Calculated properties

[r2SCAN with HSE06 band edges] orthorhombic indium vanadate, Ni-on-In substitution (Ni_{In}): emission linewidth at 300 K for electron capture by the 0 charge state = 0.68 eV